DFT results

Compound & Symmetry & Case & Theory & Average distance d_avg from Ta to the 12 nearest atoms [Å] \\
\hline
TiTaB4 & #47 & 1/1 superlattice & r²SCAN & 2.412 \\